Computed values

formula; symmetry; theory; remark; result
Ni3CoMn; Cm; MEAM (force field); -; unit cell volume (Z = 2) 112.3 Å³
Au3Co3Fe; Cm; PBEsol; -; "unit-cell volume 189.9 Å³; number of atoms in the cell 14; volume per atom 13.56 Å³"
CaV2O4; Fd-3m; PBEsol; -; "volume of the unit cell 656.7 Å³; number of formula units Z 8"
Al4BSb5; R3m; r2SCAN; -; "volume of the conventional unit cell (hexagonal axes) 818.8 Å³; number of atoms in the cell 30"
Pd2YAg; P4/mmm; PET-OMat-S (machine-learned potential); -; "conventional cell volume 75.51 Å³; number of atoms in the cell 4; volume per atom 18.88 Å³"
ZrTaNbN; P4/nmm; PBEsol; -; volume of the conventional unit cell (8 atoms) 120.1 Å³
FeIr4In3; P4/mmm; GAM; doubtful: it relaxed to a cell whose proportions differ from the given one's by over 8%; cell volume V (Z = 1) 131.7 Å³
Ga3ZnY4; P4/mmm; BLYP; -; unit cell volume (8 atoms) 191.0 Å³
HfNb2MoC4; C2/m; r2SCAN; -; "volume of the conventional unit cell (16 atoms) 180.5 Å³; volume per atom 11.28 Å³"
CdHgS2; R3m; PBEsol; -; unit cell volume (hexagonal axes, 12 atoms) 301.2 Å³
Pd2Te3; R-3m; PBEsol; -; unit cell volume (hexagonal axes, 30 atoms) 691.7 Å³
VNb3O10; Pm; rVV10; -; "cell volume 178.4 Å³; number of atoms in the cell 14"